First-principles data

Compound	Symmetry	Theory	Unit cell volume [Å³]	Number of atoms in the cell
MgZn2O3	Cm	rigid-ion Morse (force field)	283.3	24